## Fm-3m TaN(100) on P63/mmc PdTe(10-11)
r²SCAN+rVV10 results
separation work: 2.04 J/m²
minimum distance across the interface d_min: 2.16 angstrom
contact potential: -1.85 eV

## monoclinic XeF4(10-2)/hexagonal WS2(0001) heterojunction
r²SCAN+rVV10 with HSE06 band edges results
valence band offset ΔEv (positive if lower in WS2): -4.21 eV
conduction band offset ΔEc (positive if lower in WS2): -1.07 eV

## K2ZnCoO4 (Pc)
DFT-r2SCAN results
volume per atom: 15.6 Å3/atom

## RbLiUBr5 (C2/c)
r²SCAN+U results
size of the Li NMR quadrupolar coupling CQ: 0.022 MHz
highest NQR transition frequency for Li: 0.012 MHz

## FePd2O6 (P-31m)
LDA+U results
largest local magnetic moment (spin contribution): 1.999 μ_B

## Mg2Sn5S5Se2 (R3m)
MACE-MPA-0 (machine-learned potential) results
volume per atom: 23.9 Å3/atom

## SrCeAlS4 (P2_1/m)
r²SCAN shifted to the HSE06 gap results
E_onset (direct absorption, α = 1/μm): 2.92 eV
calculated E_onset − Eg: 0.31 eV
E_onset (direct absorption, α = 10/μm): 4.87 eV
optical absorption coefficient for vertical transitions at a wavelength of 589 nm: 0.00 per μm
ideal solar cell efficiency η (thickness L = 0.5 μm, direct absorption): 2.7 %

## BiOsO4 (C2/c)
DFT-r2SCAN results
maximal altermagnetic spin-splitting energy: 0.37 eV
average AM spin splitting: 0.095 eV
energy of the lowest non-altermagnetic order relative to the lowest altermagnetic order: 20.1 meV per magnetic atom

## Ti4AgZn, (110)-cut slab, about 8 Å thick, with copper in place of the outermost silver
DFT-r2SCAN results
magnetic moment per atom: 0.42 μB/atom

## cubic scandium sesquioxide (Ia-3), Na interstitial, under the most favorable growth conditions for the defect
r²SCAN with HSE06 band edges results
remark: further charges may be stable
formation energy E_f of the defect with charge +1 for a Fermi level at the top of the valence band: -1.88 eV
formation energy E_f of the defect with charge 0 for a Fermi level at the top of the valence band: 3.04 eV

## 2H-moly disulfide, C interstitial
DFT-HSE06 results
zero-phonon energy for hole capture at a centre of charge -1: 0.81 eV
lattice relaxation energy for hole capture by the -1 charge state: 0.60 eV
mean phonon energy ħω for hole capture at q = -1: 28 meV
Huang–Rhys factor S (lower bound, hole capture, q = -1): 21.5
crossing-point barrier for nonradiative multiphonon hole capture by the center in charge state -1: 0.02 eV

## La3Rh2Ge4 (C2/m)
DFT-r2SCAN results
volume per atom: 22.9 Å3/atom

## SnB4O7 (Pmn21), Zn substituting for B (site 1 of 2), 1 in 16
DFT-r2SCAN results
net spin magnetization integrated over the cell: 0.999 μ_B
largest local magnetic moment (spin contribution): 0.391 μ_B

## CaAl2Te4 (I422)
DFT-r2SCAN results
volume per atom: 32.1 Å3/atom

## YCuAl4Ge2 (R-3m)
DFT-r2SCAN results
formation enthalpy: -0.43 eV/atom

## Mn4Pd5Pt4 (I4/m)
DFT-r2SCAN results
magnitude of the Mn spin magnetic moment with spin-orbit coupling: 4.08 μ_B